DFT results

According to r2SCAN and r2SCAN+rVV10, As2SO6 [P2_12_12] has a highest polar longitudinal frequency of 1303 cm-1.
According to DFT (r2SCAN), CsSbBrF3 [P-1] has a gap slope with pressure of -9.6 meV/GPa, a calculated gap slope with log volume of 0.14 eV, a calculated least direct gap slope with log volume of -0.15 eV and a hydrostatic bulk modulus of 14.9 GPa.
At the DFT (PBEsol) level, BeCd4Se3Te2 [Imm2] (on the lattice of BeZn4Se3Te2) shows a lowest optical phonon at the zone centre (negative if imaginary) of -41.06 cm⁻¹.
At the HSE06+SOC level, free carriers (electrons) in La2PdS3 [C2/c] shows a Seebeck coefficient at 900 K (doping 1e+18 per cm³) of -512 μV/K, a Seebeck coefficient at 900 K (doping 1e+19 per cm³) of -316 μV/K and a Seebeck coefficient at 900 K (doping 1e+20 per cm³) of -143 μV/K.
At the hybrid DFT (HSE06) level, F_S in rocksalt SrS [Fm-3m] shows a transition level above valence band (+1/0) of 3.39 eV and a transition level below conduction band (+1/0) of 0.05 eV.
At the vdW-DF2 level, BiInSe3 [R3m] shows a lowest optical phonon at the zone centre (negative if imaginary) of 26.80 cm⁻¹.
At the r2SCAN+rVV10 level, Cs2KLiTe2 [Ibam] shows a quadrupole coupling size (K) of 3.13 MHz, a highest NQR line (K) of 1.62 MHz, a field gradient Vzz (Li) of -0.033 ×10²¹ V/m², a field gradient's asymmetry (Li) of 0.19, a quadrupole coupling size (Li) of 0.032 MHz and a highest NQR line (Li) of 0.016 MHz.
According to DFT (r2SCAN), Ga2ZrO3 [P2_1/c] has a volume of 14 Å³ per atom.
At the DFT (r2SCAN) level, Eu2OsH6 [Fm-3m] shows a bulk modulus of 58 GPa.
At the r2SCAN+rVV10 level, Sn2Se3S [Pmn2_1] shows a mean Bader basin volume (Sn) of 16.1 Å³, a mean Bader basin volume (Se) of 30.9 Å³ and a mean Bader basin volume (S) of 28.7 Å³.
At the hybrid DFT (HSE06) level, the Al 2p3/2 core level of CuAu-ordered GaAlAs2 [P-4m2] shows a binding energy from the valence band top of 72.75 eV.
Measurements on Hf (P63/mmc) find a C33 of 197 GPa (hexagonal, single crystal, 298 K), a C44 of 55.7 GPa and a C66 of 57.2 GPa (hcp, single crystal, 73 K, contains 4.1 mass% Zr). At the RPBE level, hcp Hf [P63/mmc] shows an elastic constant C33 of 187 GPa, an elastic constant C44 of 54.4 GPa and an elastic constant C66 of 54.7 GPa.
At the r2SCAN and r2SCAN+rVV10 level, In2SnSe5 [P1] (remark: signs depend on the cell's orientation) shows a Pockels coefficient (r22) of 6.96 pm/V, a Pockels coefficient (r13) of 6.22 pm/V, a Pockels coefficient (r51) of 6.08 pm/V, a Pockels coefficient (r32) of -4.94 pm/V, a Pockels coefficient (r31) of -4.43 pm/V and a Pockels coefficient (r43) of -4.42 pm/V.
At the DFT (r2SCAN) level, Hf3NbV8 [R3m] shows a formation energy of 0.0 eV per atom.
According to DFT (PBEsol), AuHg2AlSe4 [I-42m] has a volume of 26 Å³ per atom.
According to hybrid DFT (HSE06), Sc2Ni9Ga [P4/mmm] (-1.2% biaxial strain in the (001) plane) has a calculated band gap of 0.0 eV.
At the hybrid DFT (HSE06) level, MgZn5SiO8 [Immm] (at the lattice parameters of Zn5CdSiO8) shows an onset of strong absorption (10 per μm) of 4.904 eV, a reflectance at 589 nm of 9.639 %, a refractive index at 589 nm of 1.901, an extinction coefficient at 589 nm of 0.000, a refractive index at 193 nm of 2.180 and an extinction coefficient at 193 nm of 0.458.
At the DFT (r2SCAN) level, BaTi6O13 [P-1] (T/K = 300) shows a median free path (heat carriers) of 27 nm, a median speed (heat carriers) of 3.0 km/s and a median lifetime (heat carriers) of 8.5 ps.
According to HSE06+SOC, p-type carriers in CsBe2(BO3)F2 [R32] has a Seebeck coefficient at 600 K (doping 1e+18 per cm³) of 776 μV/K, a Seebeck coefficient at 600 K (doping 1e+19 per cm³) of 578 μV/K, a Seebeck coefficient at 600 K (doping 1e+20 per cm³) of 380 μV/K and a Seebeck coefficient at 600 K (doping 1e+21 per cm³) of 184 μV/K.
According to DFT (r2SCAN), Ca2IrAgN [P4/mmm] has a states at the Fermi level of 0.37 per eV per atom.
According to r2SCAN+rVV10, Ga2ZrCl6 [P2_1/c] has a mean Bader charge (Ga) of 0.78 e, a mean Bader charge (Zr) of 2.43 e and a mean Bader charge (Cl) of -0.67 e.
According to r2SCAN+U, ilmenite NiTiO3 (T/K = 600) has a lattice thermal conductivity of 5.8 W/(m K), an isotopically pure lattice thermal conductivity of 5.8 W/(m K), a lattice thermal conductivity in 100 nm grains of 4.3 W/(m K), a lattice thermal diffusivity of 1.5 mm²/s, an isochoric heat capacity of 3.78 MJ/(m³ K) and a heat capacity weighted anharmonic linewidth percent of frequency of 4.6.
At the r2SCAN+SOC level, free carriers (electrons) in SrCaAl2Si2N6 [P1] shows a Seebeck coefficient at 300 K (doping 1e+18 per cm³) of -606 μV/K, a Seebeck coefficient at 300 K (doping 1e+19 per cm³) of -408 μV/K, a Seebeck coefficient at 300 K (doping 1e+20 per cm³) of -214 μV/K and a Seebeck coefficient at 300 K (doping 1e+21 per cm³) of -61 μV/K.
At the DFT (r2SCAN) level, a (10-10)-oriented Ta3C surface [P6_3/mmc] shows a work function of 4.5 eV.
At the hybrid DFT (HSE06) level, CdLaAg2 [R-3m] shows a calculated band gap of 0.0 eV.
According to DFT (r2SCAN), ZrCoZn [Imma] has a volume of 15 Å³ per atom.
According to LC-ωPBE, ZnAlAsS [R3m] (-3.6% isotropic strain within the (0001) plane) has a calculated band gap of 6.8 eV.
According to Eliashberg theory (on r2SCAN's linear response, with PBEsol's spin-orbit correction), Ta2WRe [Fm-3m] has a Sommerfeld coefficient γ in r2SCAN, with any correction for spin-orbit coupling of 4.65 mJ/(mol K²), a superconducting temperature by anisotropic Eliashberg theory in r2SCAN, with any correction for spin-orbit coupling of 0.0 K, an electron-phonon coupling λ in r2SCAN, with any correction for spin-orbit coupling of 0.20, a superconducting temperature by isotropic Eliashberg theory in r2SCAN, with any correction for spin-orbit coupling of 0.0 K, a product of λ and the phonons' mean square energy of 77.2 meV² and a logarithmic mean energy of the phonons that couple in r2SCAN, with any correction for spin-orbit coupling of 18.2 meV.
According to DFT (r2SCAN), HfCo2Pd [P4/mmm] has a resistivity times mean free path along worst axis of 16.1 ×10⁻¹⁶ Ω m² and a spin polarisation of current of -35 %.
According to DFT (r2SCAN), Cu7Sn3 [C2/m] has a shortest distance from Sn to its first shell of neighbours of 2.642 Å and a longest distance from Sn to its first shell of neighbours of 3.079 Å.
In the lab, SnO2 (tetragonal, P42/mnm) shows a formation enthalpy of -581 kJ/mol, or -2.01 eV/atom (293 K). According to DFT (r2SCAN), SnO2 [I4/m] has a formation energy of -1.8 eV per atom.
According to r2SCAN+rVV10 with HSE06 band edges, Fm-3m MnS(100) on Pnma Sr3GeO(010) has a valence offset (film less substrate) of -1.89 eV and a conduction offset (film less substrate) of 0.28 eV.